Formula; Symmetry; Method; Onset of direct absorption at 1 per μm [eV]; Calculated onset above band gap [eV]; Onset of direct absorption at 10 per μm [eV]; Direct absorption at 589 nm [per μm]; Efficiency of an ideal solar cell 0.5 μm thick by direct absorption [%]
Cs2Se2O5; Cm; r2SCAN+rVV10 shifted to the HSE06 gap; 5.12; 0.20; 5.19; 0.00; 0.0
EuI2; Pnma; r2SCAN+rVV10 shifted to the HSE06 gap; 3.40; 0.14; 3.55; 0.00; 1.8